Simulation summary

Sr8Bi5Cl [I-4, #82] | r2SCAN+rVV10 | nearest neighbours (Sr–Bi) 3.30 Å | nearest neighbours (Sr–Cl) 3.30 Å
SrIn2F6 [C2/c, #15] | r2SCAN | nearest neighbours (In–F) 2.08 Å | nearest neighbours (Sr–F) 2.42 Å
Mg4Pd5Ag [P4/mmm] | r2SCAN | nearest neighbours (Mg–Pd) 2.68 Å | nearest neighbours (Pd–Ag) 2.79 Å
Na2AgSb [Cmcm, #63] | r2SCAN+rVV10 | nearest neighbours (Ag–Sb) 2.70 Å | nearest neighbours (Na–Sb) 3.16 Å
TaRuPd2 [P4/mmm] | r2SCAN | nearest neighbours (Pd–Pd) 2.71 Å | nearest neighbours (Ta–Ru) 2.71 Å
Rb2MgH3F [Immm, #71] | r2SCAN | nearest neighbours (Mg–H) 1.98 Å | nearest neighbours (Mg–F) 2.07 Å | nearest neighbours (Rb–F) 2.89 Å
FeRhPd2 [P4mm, #99] | r2SCAN | nearest neighbours (Fe–Rh) 2.54 Å | nearest neighbours (Fe–Pd) 2.62 Å | nearest neighbours (Rh–Pd) 2.78 Å
Fr2TlGaCl6 [Fm-3m, #225] | r2SCAN+rVV10 | nearest neighbours (Ga–Cl) 2.37 Å | nearest neighbours (Tl–Cl) 3.00 Å | nearest neighbours (Fr–Cl) 3.81 Å
BiScS2 [P1, #1] | r2SCAN+rVV10 | nearest neighbours (Sc–S) 2.51 Å | nearest neighbours (Bi–S) 2.66 Å
Rh2PtIn [I4/mmm] | r2SCAN | nearest neighbours (Rh–In) 2.77 Å | nearest neighbours (Rh–Pt) 2.77 Å
MnP-type PdSi [Pnma] | r2SCAN | nearest neighbours (Pd–Si) 2.44 Å
Mg2OSe [Pmmn, #59] | r2SCAN | nearest neighbours (Mg–O) 2.04 Å | nearest neighbours (Mg–Se) 2.72 Å
RbK4I4Br [I4/m, #87] | r2SCAN+rVV10 | nearest neighbours (K–Br) 3.36 Å | nearest neighbours (K–I) 3.45 Å | nearest neighbours (Rb–Br) 3.48 Å
Y2FeIr2 [Immm, #71] | r2SCAN | nearest neighbours (Fe–Ir) 2.53 Å | nearest neighbours (Y–Ir) 2.94 Å
Pt8Cu2Au [C2/m, #12] | r2SCAN | nearest neighbours (Pt–Cu) 2.66 Å | nearest neighbours (Pt–Pt) 2.70 Å | nearest neighbours (Pt–Au) 2.79 Å
EuIBr [Pnma, #62] | r2SCAN+rVV10 | nearest neighbours (Eu–Br) 3.10 Å | nearest neighbours (Eu–I) 3.47 Å